crystal, symmetry, system, method, remark, result
Cd2Cl7InRb2, "I4/mmm, No. 139", -, HSE06, -, theoretical minimum direct band gap 4.07 eV; theoretical band gap including spin-orbit coupling 3.56 eV
V4CrFe, P4/mmm, "+2% biaxial strain in the (001) plane, other dimensions held", r2SCAN, -, DOS within ~0.2 eV of EF 0.687 states/eV per atom; strain energy per atom 16.27 meV per atom; average in-plane stress (σxx + σyy)/2 (tensile > 0) 10.08 GPa
Al4IrNi2Pt, "I4mm, No. 107", -1.5% uniaxial strain along [110], AM05, -, DOS within ~0.2 eV of EF 0.438 states/eV per atom
CsGeI3(11-20) covered by Y3Al5O12(110), -, -, r2SCAN+rVV10, -, closest atomic contact across the interface 2.67 angstrom
CdNa2Te4U, "P2/m, No. 10", -, r2SCAN+rVV10, -, "unsigned on-site spin magnetic moment (U, w/ SOC) 2.03 Bohr magnetons"
SD-Li2NO2P, -, at 600 K, r2SCAN, -, lattice thermal conductivity along the a axis within a single 100 nm grain 5.0 W/(m K); intragrain lattice thermal conductivity along b for a grain size of 100 nm 6.0 W/(m K); κL along c in a single 100 nm grain 8.5 W/(m K)
Au4InMgZn2, "R-3m, No. 166", -, r2SCAN, -, "bare plasma frequency ωpl 8.20 eV; Fermi velocity vF (rms) 13.3 ×10⁵ m/s; λ × ρ0 10.0 ×10⁻¹⁶ Ω m²; minimum plasma frequency 7.90 eV; ωp,max 8.34 eV; ρλ along the most favorable axis 9.70 ×10⁻¹⁶ Ω m²"
Ag2Au6In, "C2/m, No. 12", -, r2SCAN, "metallic, and in good metals electrons carry most of the heat", Pugh's ratio B/G 5.59; longitudinal acoustic velocity 3.20 km/s; transverse wave speed cT 1.22 km/s; average speed of sound 1.38 km/s; θ_Debye 157 K; lower limit of lattice thermal conductivity 0.46 W/(m K)